Simulation summary

According to r2SCAN meta-GGA, PaCrAl [C2/m] has a reflectance at a wavelength of 450 nm of 54 %, a reflectance at a wavelength of 550 nm of 58 %, a reflectance at a wavelength of 633 nm of 57 % and a reflectance at a wavelength of 650 nm of 58 %.

According to r2SCAN meta-GGA, ZnCm₂(SO₄)₂(TeO₃)₂ [P1̄] has a ΔE to next VB (same spin) of 0.00 eV.

At the r2SCAN meta-GGA level, Mg₂ZnWN₄ [I4̄2m] shows a conduction-band effective mass of 0.53 mₑ.

At the PBEsol+DMFT level, Co₂CuIn₂ [I4/mmm] shows a maximum long-time d-shell magnetic moment in the paramagnetic phase of 0.994 μB, a largest instantaneous d-shell magnetic moment of 1.613 μB and a quasi-particle mass in units of the bare band mass of 3.119.

According to r2SCAN meta-GGA, YPd₁₅In₄ [P4/mmm] has a 4d-projected electron count per Y site in the occupied bands of 2.0, a centre of gravity of the occupied Y 4d states with respect to the Fermi energy of -2.67 eV, a 4d-projected electron count per Pd site in the occupied bands of 9.3, a centre of gravity of the occupied Pd 4d states with respect to the Fermi energy of -2.47 eV, a 5s-projected electron count per In site in the occupied bands of 1.1 and a centre of gravity of the occupied In 5s states with respect to the Fermi energy of -5.85 eV.

According to r2SCAN meta-GGA, Zr₄RuCu [Cmmm] has a V_zz at the Ru nucleus of -3.20 ×10²¹ V/m², an EFG asymmetry parameter η at the Ru site of 0.13, a magnitude of e²qQ/h at the Ru site of 35.6 MHz, a highest ν_NQR(Ru) of 10.7 MHz, a V_zz at the Cu nucleus of -2.66 ×10²¹ V/m² and an EFG asymmetry parameter η at the Cu site of 0.11.

At the r2SCAN meta-GGA level, Ga₂PSb [Cm] (on the lattice of Ga2AsSb) shows a calculated E_g of 0.40 eV.

At the r²SCAN+rVV10 level, amorphous Ti48Ta25Nb7Te20 oxide (remark: a learned potential made the glass) shows a constant-volume specific heat (harmonic approximation, 500 K) of 0.515 kJ/(kg K) and a constant-volume specific heat (harmonic approximation, 600 K) of 0.534 kJ/(kg K).

At the r2SCAN meta-GGA level, MnPd₂PtO₆ [Cmmm] (+1.5% biaxial strain in the (001) plane) shows a unit-cell parameter a of 7.235 Å, a length of lattice vector b of 10.08 Å, a cell length c of 3.107 Å, a calculated density of 8.194 g cm⁻³, a mean nearest-neighbor separation of 2.013 Å and a minimum distance from O to its nearest neighbors of 1.956 Å.

According to r2SCAN meta-GGA, CaMgGe₂O₆ [C2/c] has a high-frequency dielectric constant of 3.17, an ionic dielectric constant of 5.98, a refractive index n of 1.78, a birefringence of 0.044, an optical reflectivity at photon energies below E_g of 0.079 and an electronic polarizability volume of 12.3 Å³ per formula unit.

At the r2SCAN meta-GGA level, Ce₂PH₂I [P3̄m1] shows a size of the spin moment per cerium atom with spin-orbit interaction included of 0.91 μB.

At the r2SCAN meta-GGA level, TiNiP₂ [Pnma] shows a formation energy of -0.86 eV atom⁻¹.

According to r2SCAN meta-GGA, SrLaPtAu [Amm2] has a bare Drude plasma energy of 4.11 eV, a lowest unscreened intraband plasma energy over electric-field directions of 3.59 eV, an energy of the lowest-lying plasmon of 9.66 eV, an opaque-surface solar absorptance α_sol of 47 %, a daylight transmittance of a 10 nm film of 40 % and a hyperbolic bandwidth of 0.00 eV.

At the r²SCAN+rVV10 with HSE06 band edges level, OsSb₂(010) grown on NaHoS₂(101̄4) (remark: 4f levels left out) shows a VBO (OsSb₂ − NaHoS₂) of 0.587 eV and a CBO (OsSb₂ − NaHoS₂) of -1.64 eV.

At the r²SCAN with HSE06 band edges level, interstitial Se in Sc2Se2S [C2/m] shows a no. of unpaired electrons for defect charge +2 of 0.00, a no. of unpaired electrons for defect charge +1 of 1 and a no. of unpaired electrons for defect charge 0 of 0.00.

According to r²SCAN+rVV10, Rb2CuTaS4 [Fddd] has a V_zz at the S nucleus of 4.39 ×10²¹ V/m², an EFG asymmetry parameter η at the S site of 0.17, a magnitude of e²qQ/h at the S site of 7.36 MHz and a highest ν_NQR(S) of 3.70 MHz.

At the r²SCAN+DMFT at 600 K with a fixed double counting level, Rb₂Ti₂C₉S₄ [P3̄m1] (double counting: fixed, bands: r2scan, kelvin: 600) shows a proportion of states on the magnetic ions at the poorer edge of the DMFT band gap, defined as 0 if the gap is absent or set by a broad band of 0.00 %.

According to r²SCAN+U, Hg₂MnF₈ [C2/m] has a V/N of 13.4 Å³ per atom.

At the rVV10 level, C₇H₈Cl₂O₄ [C2] (at 4 GPa) (remark: doubtful) shows a hole effective mass (harmonic mean over directions) of 9.054 mₑ.

At the r²SCAN+SOC level, valence-band holes in La₃Au₃Bi₄ [I4̄3d] (remark: The undoped crystal's own electrons and holes change the coefficient by 10 μV/K or more up to 10¹⁸ per cm³ at 300 K, up to 10²⁰ at 600 K and up to 10²⁰ at 900 K, and the second set's often at heavier doping and lower temperature too. Those values, of which some even have their sign reversed, hang on the gap, and on giving electrons and holes the same relaxation time. r2SCAN usually makes a gap too narrow. HSE06 gives these bands a gap of 0.49 eV) shows a Seebeck coefficient at 900 K and a carrier concentration of 1e+18 cm⁻³ of -183 μV K⁻¹, a Seebeck coefficient at 900 K and a carrier concentration of 1e+19 cm⁻³ of -155 μV K⁻¹, a Seebeck coefficient at 900 K and a carrier concentration of 1e+20 cm⁻³ of 134 μV K⁻¹ and a Seebeck coefficient at 900 K and a carrier concentration of 1e+21 cm⁻³ of 142 μV K⁻¹.

According to r²SCAN+rVV10 with HSE06 band edges, a bilayer with In2Se3-down on top of GaS (remark: this method failed a lab check: barrier for holes) has a VBO (GaS − In₂Se₃-down) of -1.33 eV.

According to DFT (PBEsol), an AgMnSe₂(112̄0) slab [R3m] (7.3 Å film) (remark: not the ground state) has a maximum atom-resolved spin moment of 3.728 μB.

At the r²SCAN+rVV10 level, RbLaTiSe₄ [P2₁/m] shows an electron density-of-states effective mass of 3.9 mₑ, a N_C (300 K) of 1.9e+20 cm⁻³, an energy separation between the two lowest conduction bands of 0.07 eV, a hole eff. mass of 1.0 mₑ, a valence band DOS mass of 2.3 mₑ and a hole effective density of states (Nv) at 300 K of 8.5e+19 cm⁻³.

According to r²SCAN+rVV10, Mo₄IrRhCo₂ [P4/mmm] (1 + 1 superlattice) has a calculated E_g of 0.00 eV.